1. Rh<sub>3</sub>TlB<sub>2</sub> (P-6m2, #187): r2SCAN+rVV10 volume of the conventional unit cell (6 atoms) 78.12 Å³, volume per atom 13.02 Å³
2. Ag2HgSnTe3S (Cm): r2SCAN+rVV10 volume of the conventional unit cell (Z = 2) 491.4 Å³
3. KBa2BiO (P4/mmm): DFT (r2SCAN) volume of the conventional unit cell 157.3 Å³, number of atoms in the cell 5
4. LiYPtSi (F-43m, #216): DFT (LDA) volume of the conventional unit cell 254.4 Å³, number of atoms in the cell 16
5. Na<sub>2</sub>MnGe<sub>2</sub>Se<sub>6</sub> (I4/mcm, #140): B3LYP volume of the conventional unit cell (Z = 4) 1328 Å³
6. Y<sub>3</sub>Sb<sub>2</sub>Te (P-3m1, #164): DFT-PBEsol volume of the conventional unit cell 171.2 Å³, number of formula units Z 1
7. LuSi2NbO8 (I-4m2): DFT-PBEsol volume of the conventional unit cell 257.5 Å³, number of formula units Z 2
8. MgGa<sub>5</sub> (P-62m, #189): hybrid DFT (HSE06) volume of the conventional unit cell 112.9 Å³, number of atoms in the cell 6, volume per atom 18.82 Å³
9. CsRbCa<sub>2</sub>H<sub>6</sub> (Fm-3m, #225): DFT (LDA) volume of the conventional unit cell 699.7 Å³, number of formula units Z 4
10. Hf<sub>3</sub>Ag<sub>2</sub>In<sub>2</sub> (C2/m, #12): DFT (r2SCAN) volume of the conventional unit cell (Z = 2) 285.9 Å³, volume per atom 20.42 Å³
11. ruthenium aluminide (R-3m, #166): DFT-PBE volume of the conventional unit cell (hexagonal axes, 6 atoms) 81.27 Å³, volume per atom 13.54 Å³
12. Fe<sub>3</sub>NiAl<sub>4</sub> (P4/mmm, #123): DFT (r2SCAN) volume of the conventional unit cell 100.6 Å³, number of atoms in the cell 8
13. SbAsPCl<sub>13</sub> (Cmc2<sub>1</sub>, #36): r2SCAN+rVV10 volume of the conventional unit cell (Z = 4) 1796 Å³
14. Sc2NiGa (P4/mmm): MACE-MPA-0 (machine-learned potential) volume of the conventional unit cell (Z = 1) 69.59 Å³
15. Sn2GeSiO8 (Cmm2): SevenNet-l3i5 (machine-learned potential) volume of the conventional unit cell 255.6 Å³, number of atoms in the cell 24
16. MnAu<sub>2</sub>Sn<sub>6</sub> (Immm, #71): DFT-PBEsol volume of the conventional unit cell (Z = 2) 423.2 Å³, volume per atom 23.51 Å³
17. CsTl<sub>7</sub> (R-3m, #166): DFT (r2SCAN) volume of the conventional unit cell (hexagonal axes, 48 atoms) 1697 Å³, volume per atom 35.35 Å³
18. Hf<sub>2</sub>GeN (P6<sub>3</sub>/mmc, #194): r2SCAN-L volume of the conventional unit cell (Z = 2) 121.6 Å³
19. PtCu<sub>2</sub>In (P4/mmm, #123): SCAN volume of the conventional unit cell (Z = 1) 57.18 Å³
20. Y2GeSiO7 (Cm): SevenNet-0 (machine-learned potential) volume of the conventional unit cell 308.0 Å³, number of formula units Z 2
21. CaY<sub>6</sub>Co<sub>7</sub>C<sub>7</sub> (P4<sub>2</sub>/mmc, #131): DFT (r2SCAN) volume of the conventional unit cell 647.2 Å³, number of formula units Z 2
22. V<sub>2</sub>Sb (Pmmn, #59): DFT (r2SCAN) volume of the conventional unit cell 105.7 Å³, number of atoms in the cell 6, volume per atom 17.61 Å³
23. Li2MnN2 (P-3m1): DFT (r2SCAN) volume of the conventional unit cell (Z = 1) 41.33 Å³
24. Mg<sub>6</sub>AlSn (P4/mmm, #123): PET-OMat-S (machine-learned potential) volume of the conventional unit cell (Z = 1) 174.3 Å³